Compound; Space group; Theory; Result
Bi2 Cr1 Mg1 O6; P-1; hybrid DFT (HSE06); magnitude of the largest Cr magnetic moment within atomic spheres 1.70 μB
Br8 Eu1 Fe2; C2/m; hybrid DFT (HSE06); "magnitude of the largest Eu magnetic moment within atomic spheres 6.84 μB; magnitude of the largest Fe magnetic moment within atomic spheres 3.90 μB; magnitude of the largest Br magnetic moment within atomic spheres 0.17 μB"
B2 Ba1 Mn1 O5; P21/c; hybrid DFT (HSE06); magnitude of the largest Mn magnetic moment within atomic spheres 4.14 μB
Cs1 Mo2 O8 V1; P-3m1; hybrid DFT (HSE06); magnitude of the largest V magnetic moment within atomic spheres 1.50 μB